DFT results

## cubic perovskite SrPdH3
DFT-HSE06 results
net spin moment: 0.00 μB/atom

## Mn2VF6 (P-31m, No. 162)
r²SCAN+U results
net spin moment: 0.78 μB/atom

## RbCd3RhO5 (P2/m)
DFT-r2SCAN results
net spin moment: 0.00 μB/atom

## Ti8NbN (Cmcm, No. 63)
DFT-r2SCAN results
net spin moment: 0.00 μB/atom

## ScTiTaB6 (P-6m2)
DFT-PBE results
net spin moment: 0.00 μB/atom

## NaV2O4 (Pmc21, No. 26)
r²SCAN+U results
net spin moment: 0.43 μB/atom

## PdAu2 (Cmcm)
DFT-r2SCAN results
net spin moment: 0.00 μB/atom

## Li2Mg4O5 (R-3m, No. 166)
DFT-HSE06 results
net spin moment: 0.00 μB/atom

## EuTcB4 (Cmmm, No. 65)
DFT-r2SCAN results
net spin moment: 1.11 μB/atom

## EuCo6Ni6B6 (R-3m, No. 166)
DFT-r2SCAN results
remark: the magnetic order is undecided
net spin moment: 0.16 μB/atom

## Ti2AgAl (I4/mmm, No. 139), at the lattice parameters of Ti2CuAl
DFT (LDA) results
net spin moment: 0.00 μB/atom

## FeSe2 (Pnnm, No. 58), at the lattice parameters of FeTe2
DFT-PBE results
net spin moment: 0.66 μB/atom

## BiTh2ON (Cccm)
r²SCANh results
net spin moment: 0.00 μB/atom

## CdZn4 (P-3m1)
DFT-r2SCAN results
net spin moment: 0.00 μB/atom

## ScIrSn (Pnma, No. 62)
r²SCAN+rVV10 results
net spin moment: 0.00 μB/atom

## LiZnSbO4 (Imma, No. 74)
DFT-r2SCAN results
net spin moment: 0.00 μB/atom

## TlHS (Cmc21)
vdW-DF-cx results
net spin moment: 0.00 μB/atom

## KMnCl3 (R-3c, No. 167)
r²SCAN+U results
net spin moment: 0.00 μB/atom

## Ag3Mn2F7 (Cm, No. 8)
r²SCAN+U results
net spin moment: 0.00 μB/atom

## CuCo2Se2 (I4/mmm, No. 139)
DFT-r2SCAN results
remark: the magnetic order is undecided
net spin moment: 0.00 μB/atom

## KMo3Se3 (P63/m, No. 176)
r²SCAN+rVV10 results
net spin moment: 0.00 μB/atom

## LiEu2AlO4 (P21/m, No. 11)
DFT-PBE results
net spin moment: 1.75 μB/atom

## ScTiTe2 (P-3m1, No. 164)
DFT-PBEsol results
net spin moment: 0.00 μB/atom

## chalcopyrite CuGaSe2 (I-42d)
DFT-r2SCAN results
net spin moment: 0.00 μB/atom

## CeCrOsO6 (P21/c, No. 14)
r²SCAN+U results
net spin moment: 0.00 μB/atom

## Ag2HgI2Br2 (C2, No. 5)
DFT-r2SCAN results
net spin moment: 0.00 μB/atom

## C2N2S2 (Fdd2, No. 43)
r²SCAN+D4 results
net spin moment: 0.00 μB/atom

## trirutile ZnTa2O6
r²SCAN+D4 results
net spin moment: 0.00 μB/atom

## Li2BeF4 (Fd-3m, No. 227)
DFT-r2SCAN results
net spin moment: 0.00 μB/atom

## KZn4SnAs2 (R-3m)
DFT-r2SCAN results
net spin moment: 0.00 μB/atom

## ordered K0.5Na0.5Sn0.5Si0.5 (C2/c, No. 15)
DFT-r2SCAN results
net spin moment: 0.00 μB/atom

## Li2ZnGe (F-43m, No. 216)
DFT-HSE06 results
net spin moment: 0.00 μB/atom